[r2SCAN] bismite (Bi2O3): unit cell volume (20 atoms) = 332.6 Å³, volume per atom = 16.63 Å³
[PBE] B20 MnSi in P213, #198: cell volume V = 92.24 Å³, number of formula units Z = 4, volume per atom = 11.53 Å³
[PBEsol] Ga3AlSi2O10 in Pnn2, #34: unit cell volume (32 atoms) = 367.4 Å³
[r2SCAN] Al3Pd4La2Si in P-4m2, #115: cell volume = 193.8 Å³, number of formula units Z = 1, volume per atom = 19.38 Å³
[PBE] PtZrSc in Fddd, #70: unit cell volume (Z = 16) = 987.4 Å³, volume per atom = 20.57 Å³
[GFN1-xTB (tight binding)] Sn5SiGe4 in Cm, #8: cell volume = 558.9 Å³, number of formula units Z = 2
[PBE] CsTeF7 in Cmcm: unit cell volume (Z = 4) = 1081 Å³, volume per atom = 30.03 Å³
[MACE-MPA-0 (machine-learned potential)] Ni2CoLu3 in P4/mmm, #123: cell volume = 107.4 Å³, number of atoms in the cell = 6
[AM05] cubic perovskite SnPbO3: unit cell volume (Z = 1) = 67.53 Å³
[r2SCAN] IrScLiSb in F-43m, #216: cell volume V = 264.2 Å³, number of atoms in the cell = 16
[PBEsol] BeZrIrAl in P-43m: unit-cell volume (16 atoms) = 237.5 Å³
[LDA] Mg3BN3 in P4/mmm: volume of the conventional unit cell (7 atoms) = 73.79 Å³
[r2SCAN] Zn4Ni2Ba13 in Immm, #71: unit cell volume (38 atoms) = 1772 Å³, volume per atom = 46.62 Å³
[PBE] TiHfSi4 in Amm2, #38: unit cell volume = 185.5 Å³, number of atoms in the cell = 12
[r²SCAN+D3(BJ)-ATM] Ga7P6As in Cm: unit cell volume = 570.3 Å³, number of formula units Z = 2, volume per atom = 20.37 Å³
[WC] ZrSi2 in P6/mmm: unit cell volume (3 atoms) = 49.49 Å³, volume per atom = 16.50 Å³
[MACE-MPA-0 (machine-learned potential)] Ni2BaSi in R-3m, #166: conventional cell volume (hexagonal axes) = 243.3 Å³, number of formula units Z = 3, volume per atom = 20.27 Å³
[LDA] Mg2HfZrO6 in R3: unit cell volume (hexagonal axes) = 336.0 Å³, number of formula units Z = 3
[r2SCAN] SrCeV2O8 in I-4m2: volume of the conventional unit cell (Z = 2) = 346.1 Å³
[PBEsol] AlScY6N8 in C2/m, #12: unit-cell volume = 422.2 Å³, number of formula units Z = 2
[r2SCAN] TaAm3LiO6 in R-3c, #167: conventional cell volume (hexagonal axes, Z = 6) = 906.2 Å³
[r2SCAN] Al4NiCo3Mn4Si4 in P-43m, #215: conventional cell volume = 174.9 Å³, number of formula units Z = 1
[PBEsol] MgPt2Al2 in P-3m1: unit-cell volume (5 atoms) = 82.80 Å³
[r2SCAN] SmCr2Si2 in I4/mmm: volume of the unit cell = 175.1 Å³, number of atoms in the cell = 10, volume per atom = 17.51 Å³